Ba₂Sb₂O₅ (Pnma) was studied in r2SCAN, where its formation energy per atom equals -2.3 eV atom⁻¹.

Within r2SCAN, NaAl(CN₂)₂ (Pbcn) is found to have an energy spacing of the two uppermost valence bands of 0.00 eV.

Within PBEsol, CaPb₄Te₂Se₃ (Cm) (remark: doubtful) is found to have a hole conductivity effective mass (directional harmonic mean) of 0.226 m0.

NiCu (P-3m1) was studied in r2SCAN, where its bulk elastic modulus equals 187 GPa.

ordered In₀.₅Ga₀.₅Sb (Cmmm) was studied in HSE06, where its density of electronic states g(E) within roughly 0.2 eV on either side of the Fermi level equals 0.446 states/eV per atom.

Within r2SCAN+U+rVV10 shifted to the HSE06 gap, RbFe₂Cl₆ (C2) is found to have a calculated optical absorption onset relative to Eg of 0.78 eV, a threshold energy for direct absorption of 10 per micrometer of 3.08 eV, a direct optical absorption coefficient α at λ = 589 nm of 0.11 per μm and an ideal solar conversion efficiency of a 0.5 micron thick PV cell without phonon-assisted absorption of 9.2 %.

Within r2SCAN+rVV10, C₁₂H₁₀BiCl₃N₂ (P-1) is found to have an elastic stiffness constant C45 of -1.2 GPa, an elastic stiffness constant C46 of 1.9 GPa and an elastic stiffness constant C56 of -0.5 GPa.

Sr₂Bi₂S₅ (P-3m1) was studied in AMSET (on r2SCAN's bands), where its μn (photodiode) equals 11.7 cm²/(V s) and its μh (photodiode) equals 6.4 cm²/(V s).